| Crystal | Symmetry | Method | Refractive index at long wavelengths | Electronic permittivity | Refractive index at 589 nm | Birefringence at long wavelengths | Birefringence at 589 nm | Abbe number |
|---|---|---|---|---|---|---|---|---|
| TiBaLi2S4 | I-42m | r²SCAN shifted to the HSE06 gap | 2.23 | 4.97 | 2.36 | 0.018 | 0.027 | 12 |